Calculated properties

Task: estimate the r2SCAN result for TaNbSi4 [C2/m].
Answer: volume of the conventional unit cell 174.8 Å³ and number of atoms in the cell 12

Task: estimate the r2SCAN result for Ga₇B₃ [Im-3, cubic].
Answer: volume of the conventional unit cell (80 atoms) 1238 Å³

Task: estimate the MACE-MPA-0 (machine-learned potential) result for Hf2TiSnO8 [Cm].
Answer: unit cell volume (Z = 2) 325.9 Å³

Task: estimate the r2SCAN result for ScAu [Pm-3m].
Answer: cell volume (2 atoms) 38.70 Å³ and volume per atom 19.35 Å³

Task: estimate the PBE result for AlNi₅Si₂ [Pbam, orthorhombic].
Answer: unit cell volume (16 atoms) 179.7 Å³

Q: What does PBEsol+D3(BJ) give for Cd₇HgS₆Se₂ [P3m1, trigonal]?
A: The unit cell volume (16 atoms) is 393.5 Å³ and the volume per atom is 24.59 Å³.

Q: What does MS1 give for SnSrCs₂Te₄ [I-42m, tetragonal]?
A: The volume of the unit cell is 723.0 Å³ and the number of atoms in the cell is 16.

Q: What does r2SCAN give for PdB [Cmcm, orthorhombic]?
A: The volume of the unit cell is 83.44 Å³ and the number of formula units Z is 4.

Q: What does PET-MAD-S 1.6 (machine-learned potential) give for Zr3Ir2RhIn3 [P-62m]?
A: The conventional cell volume is 168.9 Å³ and the number of atoms in the cell is 9.

Task: estimate the PBEsol result for W₈Al [I4/mmm, tetragonal].
Answer: unit-cell volume (18 atoms) 280.3 Å³

Task: estimate the LDA+SOC result for B2NSb [P-6m2].
Answer: unit-cell volume (4 atoms) 57.90 Å³

Q: What does r2SCAN give for beta-PbO2 [P42/mnm]?
A: The unit-cell volume (6 atoms) is 85.11 Å³.

Task: estimate the PET-OMat-S (machine-learned potential) result for InTlYCsI₆ [R3, rhombohedral].
Answer: volume of the conventional unit cell (hexagonal axes, 30 atoms) 1551 Å³

Q: What does RPBE give for Ti₄BaO₉ [Pmmn, orthorhombic]?
A: The conventional cell volume (28 atoms) is 367.9 Å³ and the volume per atom is 13.14 Å³.

Q: What does rev-vdW-DF2 give for Li₃SbSe₃S [Cm, monoclinic]?
A: The unit cell volume (16 atoms) is 393.5 Å³.

Task: estimate the PBEsol result for Lu2CrO6 [I-42m].
Answer: unit cell volume 228.3 Å³ and number of formula units Z 2

Task: estimate the r2SCAN result for Co₄TaGe₄ [C2/m, monoclinic].
Answer: cell volume 470.5 Å³ and number of formula units Z 4

Task: estimate the PBEsol result for TaRb₂CsPo₄ [I-42m, tetragonal].
Answer: cell volume 722.0 Å³ and number of atoms in the cell 16

Task: estimate the r2SCAN+U result for Ti₂MgO₄ [Imma, orthorhombic].
Answer: unit cell volume (Z = 4) 310.5 Å³

Q: What does PBEsol give for ZnMg₂Te₃ [I-4m2, tetragonal]?
A: The unit cell volume is 378.4 Å³ and the number of atoms in the cell is 12.

Task: estimate the LDA result for KSeO₂Br [P2₁/m, monoclinic].
Answer: volume of the conventional unit cell (Z = 2) 217.3 Å³ and volume per atom 21.73 Å³

Q: What does PBEsol give for AlAg₇ [I4/mmm, tetragonal]?
A: The conventional cell volume is 263.1 Å³ and the number of atoms in the cell is 16.

Task: estimate the PET-OMat-S (machine-learned potential) result for AlKC₂O₆ [R-3, rhombohedral].
Answer: unit cell volume (hexagonal axes, Z = 3) 356.2 Å³ and volume per atom 11.87 Å³

Task: estimate the HSE06 result for C54-TiSi₂.
Answer: cell volume (24 atoms) 332.9 Å³